Zn2Cd3SSe4 [R3m] | MACE-MPA-0 (machine-learned potential) | volume of the conventional unit cell (hexagonal axes) 802.3 Å³ | number of atoms in the cell 30 | volume per atom 26.74 Å³
CuTlSe2 [I-42d] | DFT-HSE06 | volume of the conventional unit cell (16 atoms) 412.4 Å³ | volume per atom 25.77 Å³
lithium tetrahydroberyllate [I-42m] | DFT-r2SCAN | volume of the conventional unit cell 130.9 Å³ | number of formula units Z 2 | volume per atom 9.350 Å³
Rh2KSe4 [P2/m] | r2SCAN+rVV10 | volume of the conventional unit cell 175.8 Å³ | number of formula units Z 1 | volume per atom 25.11 Å³
Fe4PbPoO9 [Pmc2_1] | DFT-r2SCAN | volume of the conventional unit cell 409.8 Å³ | number of atoms in the cell 30
InAg2TlCl6 [R3] | r2SCAN+rVV10 | volume of the conventional unit cell (hexagonal axes) 775.8 Å³ | number of formula units Z 3
ZrHfS2Se2 [P-3m1] | PBE+D3(BJ) | volume of the conventional unit cell (6 atoms) 137.6 Å³
CdMg3Se4 [Pmm2] | revTPSS | volume of the conventional unit cell 217.2 Å³ | number of formula units Z 1